[RPA@r²SCAN] Ta2MoAu (space group Fm-3m): heat of formation = 0.1 eV/atom
[r²SCAN shifted to the HSE06 gap] Cs2KMg2F7 (space group I4/mmm): static refractive index n(0) = 1.49, electronic dielectric constant = 2.22, refractive index at 589 nm = 1.50, long-wavelength birefringence = 0.002, birefringence Δn at 589 nm = 0.003, Abbe coefficient = 95
[DFT (r2SCAN)] CeYP2 (space group R-3m): nearest-neighbour bond length d(Y–P) = 2.87 angstrom, nearest-neighbour bond length d(Ce–P) = 2.93 angstrom
[DFT (r2SCAN)] Y3Pd2Zn7 (space group R-3m): ρλ product along the least favorable axis = 15.1 ×10⁻¹⁶ Ω m²
[r²SCAN + SOC] Cs2Hg3S4 (space group Ibam), holes (remark: The holes are so heavy that they may hop rather than move in bands, which the calculation assumes): S at carrier concentration 1e+18 cm⁻³ and T = 900 K = 852 μV K⁻¹, S at carrier concentration 1e+19 cm⁻³ and T = 900 K = 654 μV K⁻¹, S at carrier concentration 1e+20 cm⁻³ and T = 900 K = 456 μV K⁻¹, S at carrier concentration 1e+21 cm⁻³ and T = 900 K = 260 μV K⁻¹
[DFT (r2SCAN)] La2Mg4PdPt (space group Amm2): heat of formation = -0.6 eV/atom
[DFT (PBEsol)] Zn3V2O8 (zinc orthovanadate) (space group Cmce), Ag atom occupying a vanadium lattice site, 1 of 4 replaced (remark: doubtful: the moment doesn't fit the electron count, so bands are partly filled on this k-mesh): total spin magnetic moment of the cell = 3.849 Bohr magnetons, highest spin moment of any atom = 0.704 Bohr magnetons
[DFT (r2SCAN)] amorphous Si92Sc8 oxynitride with 40% N (remark: a learned potential made the glass): formation energy per atom = -2.096 eV/atom